Simulation summary

LuN in Fm-3m by r²SCAN with spin–orbit coupling => depth of the split-off band below the valence-band maximum 0.002 eV, SOC-induced valence-band spin splitting 0.00 meV, spin-splitting parameter α of the valence band 0.00 eV Å, spin-splitting energy ΔE (CB) 0.00 meV, conduction band spin splitting parameter αc 0.00 eV Å